{"compound": "amorphous Al0.9Mg0.1O1.45 on GaN", "method": "r2SCAN", "remark": "a learned potential made the glass", "density ρ of the insulating film [g/cm³]": 2.83, "insulator's high-frequency relative permittivity ε_∞": 2.60}
{"compound": "Ge channel with an a-Si0.6Al0.4O1.8 dielectric", "method": "r2SCAN", "remark": "a learned potential made the glass; this method failed its lab check", "density ρ of the insulating film [g/cm³]": 2.327, "insulator's high-frequency relative permittivity ε_∞": 2.228}
{"compound": "GaN channel with an a-Hf0.8Nb0.2O2.1 dielectric", "method": "r2SCAN", "remark": "a learned potential made the glass", "density ρ of the insulating film [g/cm³]": 7.514, "insulator's high-frequency relative permittivity ε_∞": 4.025}
{"compound": "4H-SiC channel with an a-Zr0.9Sn0.1O2 dielectric", "method": "r2SCAN", "remark": "a learned potential made the glass", "density ρ of the insulating film [g/cm³]": 5.399, "insulator's high-frequency relative permittivity ε_∞": 4.476}